TaSn3Te6Se2 (Pm) by r2SCAN+rVV10 => mean distance from Te to its nearest neighbour 2.876 Å